Compound, Space group, Functional, Result
Ba2SnOF6, "Cc, #9", DFT-r2SCAN, Ba root mean square displacement (1D RMSD) at 0 K 0.038 Å; Sn root mean square displacement (1D RMSD) at 0 K 0.033 Å; O root mean square displacement (1D RMSD) at 0 K 0.062 Å; F root mean square displacement (1D RMSD) at 0 K 0.068 Å
SrNi2V2O8, "I41cd, #110", r2SCAN+U, Sr root mean square displacement (1D RMSD) at 0 K 0.046 Å; Ni root mean square displacement (1D RMSD) at 0 K 0.040 Å; V root mean square displacement (1D RMSD) at 0 K 0.037 Å; O root mean square displacement (1D RMSD) at 0 K 0.058 Å
Pb2OF2, P42/nmc, DFT-r2SCAN, Pb root mean square displacement (1D RMSD) at 0 K 0.035 Å; O root mean square displacement (1D RMSD) at 0 K 0.061 Å; F root mean square displacement (1D RMSD) at 0 K 0.077 Å
La2MnO6, "C2/c, #15", r2SCAN+U, La root mean square displacement (1D RMSD) at 0 K 0.033 Å; Mn root mean square displacement (1D RMSD) at 0 K 0.039 Å; O root mean square displacement (1D RMSD) at 0 K 0.063 Å
Ca2Mo3O8, "P-1, #2", r2SCAN+U, Ca root mean square displacement (1D RMSD) at 0 K 0.047 Å; Mo root mean square displacement (1D RMSD) at 0 K 0.033 Å; O root mean square displacement (1D RMSD) at 0 K 0.055 Å
Sr2FeNbO6, "P21/c, #14", r2SCAN+U, Sr root mean square displacement (1D RMSD) at 0 K 0.042 Å; Fe root mean square displacement (1D RMSD) at 0 K 0.038 Å; Nb root mean square displacement (1D RMSD) at 0 K 0.031 Å; O root mean square displacement (1D RMSD) at 0 K 0.060 Å
AgHg2InS4, "I-42m, #121", r2SCAN+rVV10, Ag root mean square displacement (1D RMSD) at 0 K 0.058 Å; Hg root mean square displacement (1D RMSD) at 0 K 0.050 Å; In root mean square displacement (1D RMSD) at 0 K 0.044 Å; S root mean square displacement (1D RMSD) at 0 K 0.055 Å
TiNb(PO4)3, "R3c, #161", DFT-r2SCAN, Ti root mean square displacement (1D RMSD) at 0 K 0.039 Å; Nb root mean square displacement (1D RMSD) at 0 K 0.032 Å; P root mean square displacement (1D RMSD) at 0 K 0.040 Å; O root mean square displacement (1D RMSD) at 0 K 0.063 Å